Calculated properties

## trigonal calcium iron zinc hydride CaFeZn₂H₈ [#147]
r2SCAN results
electron effective mass: 0.86 m0